Computed values

FeRh4Pt (space group P4/mmm) was studied in r²SCAN, where its volume of the unit cell equals 82.68 Å³ and its number of atoms in the cell equals 6.